Computed values

According to HSE, BaBeSi2O6 in #1 has a calculated least direct gap of 6.89 eV. At the rev-vdW-DF2 level, BiFeO3 in #99 shows a lattice constant a of 3.715 Å, a lattice constant c of 4.749 Å, a density of 7.927 g/cm³, a mean distance to the nearest neighbour of 1.995 Å, a shortest distance from Fe to its first shell of neighbours of 1.854 Å and a longest distance from Fe to its first shell of neighbours of 1.969 Å. In the lab, BiFeO3 (rhombohedral R3c) shows a density of 8.33 g/cm³ (powder, X-ray density, XRD Rietveld). According to G₀W₀@r2SCAN, MgCdGeSe4 in #62 (gap: G0W0, wavelength: 589, thickness: 500) has a calculated band gap by G0W0 to which the spectrum is moved of 2.37 eV. According to r²SCAN, antiperovskite Sc3InN in Pm-3m has a shear modulus of 89 GPa and a Young's modulus of 212 GPa. According to GGA-PBE, Ba2Rh in #63 has a density of 5.12 g/cm³, an energy above competing phases of 37 meV/atom, a cohesive energy of 3.27 eV/atom and a states at Fermi level of 1.35 per eV per atom. At the GW (G₀W₀@r2SCAN) level, AuScO2 in #194 (start: r²SCAN) shows a calculated band gap of 3.36 eV. According to GGA-PBEsol, InGaN2 in #160 has a volume of 13.4 Å³ per atom. At the r²SCAN level, CaCu2Ge2 in #139 shows a phonon-limited resistivity at 300 K along the best direction of 7.24 μΩ cm, a ratio of the highest to the lowest resistivity by direction of 1.67, a phonon-limited resistivity at 77 K by Ziman's formula in r2SCAN of 1.61 μΩ cm, a rise of the phonon-limited resistivity with temperature at 300 K in r2SCAN of 0.36 % per K, a Drude lifetime of the electrons at 300 K in r2SCAN of 13.8 fs and a plasma energy in r2SCAN of 5.99 eV. According to r²SCAN, Er(OH)3 in #176 has a density of 6.23 g/cm³ and an energy above competing phases of -7 meV/atom. Experiment gives it a density of 6.09 g/cm³ (single crystal, pycnometer). At the r2SCAN with independent particles and HSE06's gap, where absorption reaches 1 per μm level, YGaS2 in R3m (remark: by direct transitions alone, 1.10 eV above the indirect gap) shows a photon energy at which absorption reaches 1 per μm of 2.90 eV. At the r²SCAN level, Zr2CS2 in #164 shows a calculated band gap of 0.00 eV. According to HSE, K3SbS4 in #36 has a calculated least direct gap of 3.39 eV. According to r2SCAN+rVV10, Lu2GeS4 in C2/m has a volume of 23.0 Å³ per atom. According to r²SCAN, 1T-CoTe2 has a magnetic moment of 0.00 μB per atom. At the GGA-PBEsol level, RuAgCu2 in #123 shows a volume of 13.2 Å³ per atom. At the GGA-PBEsol level, Rh3CdIn2 in #164 shows a logarithmic mean energy of the phonons that couple of 14.7 meV and a product of λ and the phonons' mean square energy of 15 meV². At the r2SCAN+rVV10 level, LiMgPdSb in #216 shows a volume of 17.5 Å³ per atom. At the GGA-PBE level, BeHfN2 in #156 shows a magnetic moment of 0.00 μB per atom. At the GGA-PBE level, HfTaNbC3 in #156 (uniaxial strain ε = -2% along [0001]) shows a volume of 11.5 Å³ per atom. At the GGA-PBE level, HfSiC2 in P-4m2 shows a formation energy of -0.05 eV per atom. At the GGA-PBE level, CeSc2In in #123 shows a volume of 25.1 Å³ per atom. At the r2SCAN+U level, Li2CoCrO4 in #166 shows a density of 4.71 g/cm³ and an energy above competing phases of 6 meV/atom. At the HSE level, ZnHfN2 in P63mc shows a calculated least direct gap of 3.83 eV. According to HSE, double perovskite Ba2CaTeO6 has a calculated band gap of 5.22 eV.